Computed values

rSCAN predicts that tetragonal AlNi2Pd [P4/mmm] has a computed band gap of 0.00 eV.
HISS predicts that monoclinic Al2NbRhRu2 [P2/m] has a computed band gap of 0.00 eV.
r²SCAN predicts that trigonal Ba2InSn6 [P-3m1] has a computed band gap of 0.00 eV.
DD-RSH-CAM predicts that orthorhombic O4SiSn [Pmn21] (using the SnGeO4 cell parameters) has a computed band gap of 4.53 eV.
r2SCAN0 predicts that SnGeBi2Te5 [R3m] (+2.4% uniaxial strain along [1-100]) has a computed band gap of 0.76 eV.
HSE gives rhombohedral BaF6Nb [R-3m] a computed band gap of 2.27 eV.
HSE gives the (100) surface of Mg2Zn3S5 [I-4m2] (7.7 Å film) a computed band gap of 3.84 eV.
DD-RSH-CAM predicts that cubic cadmium telluride ((110) plane strained biaxially by +2%, remaining dimensions unchanged) has a computed band gap of 1.52 eV. As measured, unstrained CdTe (F-43m) has a band gap of 1.49 eV (300 K).